First-principles data

According to r2SCAN+D4, GeAs₂Se₄ (#166) has a ΔE_vac across an isolated layer of 0.00 eV.